Simulation summary

With PBE0, we obtain for the Zr vacancy neighboring Si at the Zr position in m-ZrO₂ (remark: the host may rearrange around Si_Zr–v_Zr(0); the host may rearrange around v_Zr(0); v_Zr can rearrange into a lower defect) an Eb (energy released on pairing) for (Si_Zr-V_Zr)⁰ formed from Si_Zr⁰ + V_Zr⁰ of 0.87 eV.

With r2SCAN+rVV10 and r2SCAN, we obtain for BPS₄ (space group I222) an effective longitudinal optical phonon frequency of 70 meV.